## α-PbO2-type tin dioxide, S replacing O (SO)
r²SCAN with HSE06 band edges results
remark: further charges may be stable
transition level above valence band (+4/+2): 1.24 eV
transition level below conduction band (+4/+2): 1.89 eV
transition level above valence band (+2/0): 1.94 eV
transition level below conduction band (+2/0): 1.19 eV

## BaAuO2 (space group P63/mmc), +2.25% shear strain between [0001] and [11-20]
PBEsol results
lowest optical phonon at the zone centre (negative if imaginary): 27.24 cm⁻¹